Computed values

| Crystal | Space group | Case | Theory | Remark | Result |
|---|---|---|---|---|---|
| Hg2Sn2AsSb3 | C2 | - | PET-OMAD-S (machine-learned potential) | - | shear modulus (VRH average) 18.42 GPa; Young's modulus E in the Hill approximation 48.57 GPa; Poisson's ratio (Hill) 0.319; longitudinal wave velocity of the polycrystalline aggregate 3.171 km/s; transverse sound velocity vt of the polycrystalline aggregate 1.636 km/s; θD from the mean sound velocity 170.8 K |
| Cs2CaTeS | #46 | - | optB88-vdW | doubtful: the cell and its end members may not have kept one structure | ΔH_mix relative to Cs2CaTe2 (Ibam) and Cs2CaS2 (Ibam) 10.93 meV atom⁻¹ |
| tetragonal CaO2(001) with a cubic BaSe(100) overlayer | - | - | r²SCAN+rVV10 | - | work of interfacial separation 0.587 J/m^2; shortest distance across the interface 3.04 angstrom; potential step due to the interface dipole -0.0407 eV |
| Ba2InTiS5 | #36 | T = 600 K | r²SCAN+rVV10 | - | lattice thermal conductivity (κl) along [100] 1.2 W m⁻¹ K⁻¹; κL along b 0.62 W m⁻¹ K⁻¹; LTC along the c-axis 0.76 W m⁻¹ K⁻¹ |